First-principles data

CsSm2CuSe4 (#63); r2SCAN+rVV10 shifted to the HSE06 gap; refractive index at 589 nm (along a) 2.76; refractive index at 589 nm (along b) 2.63; refractive index at 589 nm (along c) 2.84
Rb2LiIrH6 (#164); r2SCAN shifted to the HSE06 gap with spin–orbit coupling; refractive index at 589 nm (across c) 1.77; refractive index at 589 nm (along c) 1.81
FeSeCl7 (P1); r2SCAN+U+rVV10 shifted to the HSE06 gap; refractive index at 589 nm (at 35° from b) 2.09; refractive index at 589 nm (at 28° from c) 2.11; refractive index at 589 nm (at 31° from a) 2.13
C26H34Br4Ru2 (#2); r2SCAN+rVV10 shifted to the HSE06 gap; refractive index at 589 nm (at 35° from a) 1.81; refractive index at 589 nm (at 33° from c) 1.89; refractive index at 589 nm (at 48° from b) 1.97
Si5H8Cl4 (#82); r2SCAN+rVV10 shifted to the HSE06 gap; refractive index at 589 nm (across c) 1.92; refractive index at 589 nm (along c) 1.86
Ca4HfN4 (P-1); r2SCAN shifted to the HSE06 gap; refractive index at 589 nm (at 44° from a) 2.42; refractive index at 589 nm (at 47° from a) 2.46; refractive index at 589 nm (at 45° from c) 2.48
Fr3NdSb2O6 (P-3m1); r2SCAN shifted to the HSE06 gap; refractive index at 589 nm (across c) 2.00; refractive index at 589 nm (along c) 1.91
BaInAsO (#26); r2SCAN+rVV10 shifted to the HSE06 gap; refractive index at 589 nm (along a) 3.35; refractive index at 589 nm (along b) 2.69; refractive index at 589 nm (along c) 2.48
CsTlAg2I4 (#23); r2SCAN+rVV10 shifted to the HSE06 gap; refractive index at 589 nm (along a) 2.31; refractive index at 589 nm (along b) 2.25; refractive index at 589 nm (along c) 2.16
C8H14MgN4O8 (#14); r2SCAN+rVV10 shifted to the HSE06 gap; refractive index at 589 nm (at 43° from c) 1.47; refractive index at 589 nm (at 33° from a) 1.76; refractive index at 589 nm (along b) 1.91
Sr2MnNbO6 (#15); r2SCAN+U shifted to the HSE06 gap; refractive index at 589 nm (at 25° from a) 2.23; refractive index at 589 nm (along b) 2.27; refractive index at 589 nm (at 42° from c) 2.31
Fr3Rb(TeO3)2 (P-3m1); r2SCAN+rVV10 shifted to the HSE06 gap; refractive index at 589 nm (across c) 1.83; refractive index at 589 nm (along c) 1.76
Na3VO3S (R3c); r2SCAN shifted to the HSE06 gap; refractive index at 589 nm (across c) 1.89; refractive index at 589 nm (along c) 2.03
Ba5Sn2Te2 (#64); r2SCAN+rVV10 shifted to the HSE06 gap; refractive index at 589 nm (along a) 3.37; refractive index at 589 nm (along b) 3.60; refractive index at 589 nm (along c) 3.51
FeSn(PO4)2 (#11); r2SCAN+U shifted to the HSE06 gap; refractive index at 589 nm (along b) 1.75; refractive index at 589 nm (at 40° from c) 1.76; refractive index at 589 nm (at 39° from a) 1.78
PbMgNiO4 (#74); r2SCAN+U shifted to the HSE06 gap; refractive index at 589 nm (along a) 2.06; refractive index at 589 nm (along b) 2.10; refractive index at 589 nm (along c) 2.17